orthorhombic PbSnTe$_2$ (Amm2)
functional: r²SCAN+rVV10
electron effective mass m*: 0.19 m0

monoclinic Ni$_2$Cu$_2$Zn (C2/m)
functional: r2SCAN
Cu–Cu nearest-neighbor distance: 2.47 Å
Ni–Ni nearest-neighbor distance: 2.49 Å
distance between the nearest nickel and zinc atoms: 2.50 Å